magnesium monoxide (MgO) in Fm-3m, temperature: 300, grain: 20
functional: Boltzmann equation in PET-OMat, on a structure that the potential relaxed and DFT didn't
mean lattice thermal conductivity in grains of 20 nm at 300 K by the Boltzmann equation in a learned potential: 17.01 W/(m K)